Computed values

Formula	Symmetry	Functional	Volume-specific absorption cross-section σ_abs/V of a small sphere in H₂O (400–700 nm) [μm²/μm³]	Volume-specific absorption cross-section σ_abs/V of a small sphere in H₂O (700–1350 nm) [μm²/μm³]
cubic PtMg₃Ba	Pm3̄m, #221	r²SCAN	18	11
rhombohedral Al₄IrNi₂Co	R3̄m, #166	r²SCAN	20	6.7
Ba3PdAs4	Immm	r2SCAN+rVV10	10	3.1
tetragonal RhLaH₂	P4/mmm, #123	r²SCAN	22	9.8
orthorhombic AuCa₄Ge₃	Pmm2, #25	r²SCAN	16	7.3
tetragonal Cr₂HoSi₂	I4/mmm, #139	r²SCAN	12	5.0
orthorhombic SnGa₂Ca₂	Cmmm, #65	r²SCAN	20	4.2
cubic CdNaCs₂F₆	Fm3̄m, #225	r²SCAN	12	4.4
tetragonal Sn₆Co₄Mg	I4̄2m, #121	r²SCAN	8.4	3.9
tetragonal CuPt₃Ca₂Ge₄	P4̄m2, #115	r²SCAN	31	5.0
orthorhombic Au₃Ca₂Ba	Cmmm, #65	r²SCAN	33	7.9
Ni4RhAl5	P4/mmm	r²SCAN	22	7.6
tetragonal AlIn₄Ag₃La₂	P4̄m2, #115	r²SCAN	17	6.3
CaPd3In5	Cmcm	r²SCAN	22	4.2
ScPt2In2	Pmmn	r²SCAN	20	6.3
tetragonal Pb₄Tl₃	I4/mmm, #139	r²SCAN	9.8	3.3
tetragonal RhZr₂Y	P4mm, #99	r²SCAN	17	4.3
tetragonal In₄AgNi	P4/mmm, #123	r²SCAN	10	4.9
tetragonal Pd₄LaP₂	P4₂/mnm, #136	r²SCAN	19	6.2
ZrGeSb	P4/nmm	r²SCAN	9.2	5.4
PdPtZn	Cmmm	r²SCAN	21	5.1
tetragonal Rh₄Mg	I4/m, #87	r²SCAN	8.8	2.1
tetragonal InPd₂Y₃	P4/mmm, #123	r²SCAN	22	8.2
tetragonal Pd₅YCaAs₂	P4/mmm, #123	r²SCAN	20	4.5
orthorhombic Ru₃VY₂	Cmmm, #65	r²SCAN	11	3.3
orthorhombic In₄RhBa	Cmcm, #63	r²SCAN	22	4.2
tetragonal Au₈Ag₂Sb	P4/mmm, #123	r²SCAN	26	2.1
monoclinic La₄SbP₂Se	P2/m, #10	r2SCAN+rVV10	10	5.1
orthorhombic RhDyGe₂	Immm, #71	r²SCAN	14	6.6
monoclinic IrNi₂Sr₂	C2/c, #15	r²SCAN	19	6.6
tetragonal Pd₄IrMg₅	P4/mmm, #123	r²SCAN	26	4.2
tetragonal Pt₄Mg₂SrGe₄	I4̄2m, #121	r²SCAN	13	4.1